Simulation summary

| Crystal | Symmetry | System | Theory | Remark | Result |
|---|---|---|---|---|---|
| Mn12Ho | I-4m2, tetragonal | - | DFT-r2SCAN | - | crystallographic density D_x 6.65 g/cm3; formation energy with respect to competing phases 14 meV atom⁻¹; N(E_F) 0.35 per eV per atom |
| TbPo | Fm-3m, cubic | - | r²SCAN+rVV10 | - | average Bader charge of Tb 1.46 e; average Bader charge of Po -1.46 e |
| VMgLa2O6 | R-3, rhombohedral | - | r²SCAN+U shifted to the HSE06 gap | - | E_onset (direct absorption, α = 1/μm) 2.90 eV; computed E_onset − E_g 0.11 eV; E_onset (direct absorption, α = 10/μm) 2.91 eV; 589 nm absorption coefficient due to k-conserving transitions 0.00 per μm; theoretical maximum power conversion efficiency of a 0.5 μm thick solar cell from direct absorption 3.0 % |
| BeBaHF3 | Pnma, orthorhombic | - | DFT-r2SCAN | - | crystallographic density D_x 4.17 g/cm3; formation energy with respect to competing phases 25 meV atom⁻¹; atomization energy per atom 4.85 eV/atom |
| α-PbO2-type MgF2 | - | Zn on the Mg site (Zn_Mg) | r²SCAN with HSE06 band edges | further charges may be stable | emission linewidth at 300 K for electron capture by the +1 charge state 0.90 eV |
| titanium disilicide (111) (Fddd)/hexagonal niobium nitride (10-11) | - | - | r²SCAN+rVV10 | - | separation work 3.08 J/m²; shortest interatomic distance across the interface 1.90 Å; ΔΦ (film relative to the substrate) 0.94 eV |
| InAlNa2H8 | Amm2, orthorhombic | - | DFT-r2SCAN | - | electron effective mass 0.68 mₑ |
| In3BN2P2 | P-4m2, tetragonal | - | DFT-PBEsol | - | volume per atom 16.6 Å^3/atom |
| Np3TlK4O12 | Im-3m, cubic | - | r²SCAN+U | - | potassium 3p occupation number per atom 6.0; band center ε_3p − E_F of occupied K states -13.72 eV; thallium 6s occupation number per atom 1.2; band center ε_6s − E_F of occupied Tl states -5.13 eV; thallium 6p occupation number per atom 0.7; band center ε_6p − E_F of occupied Tl states -4.98 eV |
| C2H4F7OSb | P2_1/c, monoclinic | - | r²SCAN+rVV10 | - | energy above the convex hull 185 meV atom⁻¹; atomization energy per atom 3.97 eV/atom; crystallographic density D_x 3.00 g/cm3; DFT+SOC formation energy -1.524 eV/atom |
| Ca6HfS8 | Fm-3m | -1.5% uniaxial strain along [111] | WC | - | electron effective mass 0.52 mₑ |
| BaSiN2 | Cmce, orthorhombic | neutral Si vacancy defect (v_Si), silicon chemical potential at its upper limit | DFT-r2SCAN | - | formation enthalpy 8.85 eV |
| Ge3S2I2 | C2/m, monoclinic | two-dimensional structure, 2L | GAM | doubtful: the result may have an error that comes from the set-up or the analysis | electron effective mass 0.21 mₑ |
| C4H5EuN2O7S | P2_1/c, monoclinic | - | r²SCAN+rVV10 | - | S-3p N(E_F) per eV per S atom 0.002 |
| RhNiMg2 | Fm-3m, cubic | - | DFT-r2SCAN | - | volume per atom 14.2 Å^3/atom |
| ScRbF2BrCl | I4/mmm, tetragonal | - | PET-MAD-S 1.6 (machine-learned potential) | - | ΔH_f -3.16 eV/atom |
| InZnSr2 | Fm-3m, cubic | - | DFT-r2SCAN | - | reflectance at a wavelength of 450 nm 68 %; reflectance at a wavelength of 550 nm 60 %; reflectance at a wavelength of 633 nm 55 %; reflectance at a wavelength of 650 nm 55 % |
| CoMn2SiO4 | Cm | - | r²SCAN+U | - | magnitude of the Mn quadrupole coupling constant 27.7 MHz; highest-frequency Mn NQR line 8.03 MHz; zz component of the Si electric-field-gradient tensor in its principal axis system -1.43 ×10²¹ V/m²; quadrupole asymmetry parameter for silicon 0.67 |
| Nd2NCl3 | Pbcn, orthorhombic | - | DFT-r2SCAN | 4f levels left out | energy above the convex hull 0.0 meV atom⁻¹; crystallographic density D_x 4.67 g/cm3 |
| GeZr3O8 | I-42m, tetragonal | with the lattice vectors of HfZr3O8 | DFT-HSE06 | - | computed smallest direct gap 5.741 eV |
| Ag2CuZnF6 | P21/c | - | r²SCAN+U | - | average Bader charge of Ag 0.80 e; average Bader charge of Cu 1.44 e; average Bader charge of Zn 1.52 e; average Bader charge of F -0.76 e |
| AlAu2Pd2 | I4/mmm, tetragonal | - | DFT-r2SCAN | - | elastic constant C11 213 GPa; elastic constant C12 128 GPa; elastic constant C13 149 GPa; elastic constant C33 185 GPa; elastic constant C44 54.3 GPa; elastic constant C66 39.6 GPa |
| orthorhombic YF3 | Pnma, orthorhombic | F vacancy defect (v_F), 8d site (0.17, 0.56, 0.88) | DFT-HSE06 | further charges may be stable | free-to-bound emission linewidth at 300 K (hole capture in charge state 0) 0.78 eV |
| C12H14N4S2 | P-1, triclinic | - | r²SCAN+rVV10 shifted to the HSE06 gap | - | E_onset (direct absorption, α = 1/μm) 3.91 eV; computed E_onset − E_g 0.10 eV; E_onset (direct absorption, α = 10/μm) 4.64 eV; 589 nm absorption coefficient due to k-conserving transitions 0.00 per μm; theoretical maximum power conversion efficiency of a 0.5 μm thick solar cell from direct absorption 0.1 % |
| BaBiSbO6 | P-31c | Nd on Bi's site | DFT-HSE06 | 4f levels left out | transition level ε(−/2−) measured down from the CBM 1.46 eV |
| K2Rb2Sb2O5 | Cm, monoclinic | - | DFT-r2SCAN | - | energy spacing of the two uppermost valence bands 0.23 eV |
| LiCsTeBr6 | P312, trigonal | - | r²SCAN + SOC | - | valence-band spin-splitting energy 71 meV; spin splitting of the conduction band 240 meV |
| RhMnSi | Pnma, orthorhombic | - | DFT-r2SCAN | - | Fermi-level density of states 0.26 per eV per atom |
| Bi3GaPd12 | P4/mmm, tetragonal | - | DFT-r2SCAN | - | interband contribution to ε_2 at 0.5 eV 32; interband contribution to ε_2 at 0.75 eV 28; interband contribution to ε_2 at 1 eV 38; interband contribution to ε_2 at 1.25 eV 40; interband contribution to ε_2 at 1.5 eV 40; interband contribution to ε_2 at 2 eV 38 |
| GaRu5Ta2B2 | P4/mbm, tetragonal | - | DFT-r2SCAN | - | bare intraband plasma frequency ħω_p 3.44 eV; minimum principal-axis bare plasma energy ħω_p,min 1.78 eV; energy of the lowest plasmon mode 14.94 eV; α_s (opaque sample) 48 %; VLT (10 nm film) 17 %; spectral width of the hyperbolic regime 0.07 eV |
| CuMn2V3P6O24 | P1, triclinic | - | r²SCAN+U | - | elastic constant C45 -0.2 GPa; elastic constant C46 -7.6 GPa; elastic constant C56 -3.6 GPa |
| Ac2GeCl2 | P-3m1, trigonal | - | r²SCAN+rVV10 shifted to the HSE06 gap | - | index of refraction at 589 nm for light polarized perpendicular to the c-axis 2.66; n_c(589 nm) 3.25 |